DFT results

1. SnRb2H4 (space group P21/m, #11): r²SCAN splitting of the top two valence bands 0.00 eV
2. Ir5Mo3 (space group Amm2, #38): r²SCAN absorptive part of the interband relative permittivity at 0.5 eV 96, absorptive part of the interband relative permittivity at 0.75 eV 76, absorptive part of the interband relative permittivity at 1 eV 49, absorptive part of the interband relative permittivity at 1.25 eV 40, absorptive part of the interband relative permittivity at 1.5 eV 40, absorptive part of the interband relative permittivity at 2 eV 40
3. a-Al0.76Hf0.24O1.62: r²SCAN+rVV10 (remark: a learned potential made the glass) ρ 5.030 g cm⁻³, Young's modulus E 157.382 GPa, average coordination number of the cations 5.009, average nearest-neighbor bond length 1.896 Å, formation energy relative to the pure elements -3.357 eV/atom
4. NiCoSrSi2 (space group I-4m2, #119): r²SCAN maximum ρλ over the transport axes 21.1 ×10⁻¹⁶ Ω m²